Computed values

Compound  Symmetry  Functional  Result
MgGeAsP  #24  DFT (LDA)  volume of the conventional unit cell 361.8 Å³; number of formula units Z 4
SnTiH6  #225  DFT (r2SCAN)  cell volume V (32 atoms) 416.5 Å³
NbNi2B4  Immm  DFT (r2SCAN)  unit cell volume (14 atoms) 120.5 Å³
Mg2CdZnS4  #121  DFT (PBEsol)  unit cell volume 354.4 Å³; number of atoms in the cell 16; volume per atom 22.15 Å³
SrCaCo2O5  #26  DFT (r2SCAN)  unit-cell volume (36 atoms) 448.6 Å³
alpha-berlinite (AlPO4)  -  DFT (PBE)  volume of the conventional unit cell 247.8 Å³; number of formula units Z 3
Nb6Mn6BeSi3As2  #150  DFT (r2SCAN)  unit cell volume 261.7 Å³; number of formula units Z 1
MgCd2S3  #164  PET-OMat-S (machine-learned potential)  unit-cell volume 119.3 Å³; number of atoms in the cell 6
YbMgSi  Pnma  DFT (r2SCAN)  unit cell volume 261.2 Å³; number of atoms in the cell 12
Ag12InAl3  #123  DFT (r2SCAN)  conventional cell volume 273.1 Å³; number of formula units Z 1
Mn3FeAl4  #123  DFT (LDA)  unit-cell volume (8 atoms) 94.76 Å³
AlB2-type HfB2  P6/mmm  DFT (PBEsol)  volume of the unit cell (3 atoms) 29.20 Å³
RbFeTcO5  #12  r²SCAN+U  conventional cell volume (Z = 4) 460.8 Å³
AuZn2Ga  R3m  MS-PBEl  volume of the conventional unit cell (hexagonal axes, 12 atoms) 207.4 Å³
CsTl2AsO4  #44  DFT (r2SCAN)  cell volume V 344.5 Å³; number of formula units Z 2
SnMo2CGe2  #119  MS-B86bl  unit cell volume 232.9 Å³; number of atoms in the cell 12